Calculated properties

YInTaNbO8 in P2 / r2SCAN / conventional cell volume (12 atoms) 149.3 Å³
CdSi2As3I in Ama2 / r2SCAN+rVV10 / unit-cell volume 681.2 Å³ / number of formula units Z 4
cotunnite-type CaCl2 in Pnma / PET-MAD-S 1.6 (machine-learned potential) / unit cell volume (12 atoms) 277.4 Å³
TaNbC in P21/m / PBE / volume of the unit cell (Z = 4) 168.8 Å³ / volume per atom 14.07 Å³